Calculated properties

| Crystal | Symmetry | Theory | Result |
|---|---|---|---|
| GeIn2O6Pt | R3 | LDA | unit-cell volume (hexagonal axes, 30 atoms) 345.8 Å³; volume per atom 11.53 Å³ |
| Ag2BaS2 (silver barium sulfide) | P-3m1 | r2SCAN+rVV10 | unit cell volume 118.2 Å³; number of atoms in the cell 5 |
| Ra-Ag-Bi compound Ra2AgBi | Fm-3m | r²SCAN | cell volume V (Z = 4) 646.6 Å³ |
| cubic SZn | - | PET-MAD-S 1.6 (machine-learned potential) | volume of the unit cell 156.6 Å³; number of formula units Z 4 |